sodium lutetium chromium oxide NaLuCr2O8 (#119) by r2SCAN meta-GGA -> unit cell volume 305.8 Å³, number of formula units Z 2, volume per atom 12.74 Å³
Hf-Li-Au-Hg compound HfLi2Au2Hg (#8) by DFT (PBEsol) -> unit cell volume 207.9 Å³, number of formula units Z 2, volume per atom 17.32 Å³
ordered Na2Li2Hf0.5Zr0.5O4 (#2) by MACE-MPA-0 (machine-learned potential) -> unit cell volume (18 atoms) 225.0 Å³
B11 AuTi by HSE06+D3 -> unit cell volume 63.40 Å³, number of atoms in the cell 4, volume per atom 15.85 Å³
TiCrSiC3 (#156) by vdW-DF2 -> unit cell volume 72.97 Å³, number of formula units Z 1
B2Al5As4Bi3 (#160) by DFT (PBEsol) -> unit cell volume (hexagonal axes, Z = 3) 990.5 Å³
Cd3Hg4STe6 (Cm) by r2SCAN meta-GGA -> unit cell volume (28 atoms) 948.1 Å³
Al2AsSb (#115) by DFT (PBE) -> unit cell volume 84.59 Å³, number of formula units Z 1, volume per atom 21.15 Å³
La2ZnZrO6 (Fm-3m) by MACE-MPA-0+D3(BJ) (machine-learned potential) -> unit cell volume 533.7 Å³, number of formula units Z 4
Pt-Pd-Ag compound Pt2Pd2Ag (#12) by GAM -> unit cell volume 164.2 Å³, number of atoms in the cell 10
Y2Pt2BiSb (P-4m2) by DFT (PBE) -> unit cell volume 149.2 Å³, number of formula units Z 1, volume per atom 24.86 Å³
calcium magnesium boride CaMg3B16 (#6) by vdW-DF2 -> unit cell volume 186.3 Å³, number of formula units Z 1, volume per atom 9.317 Å³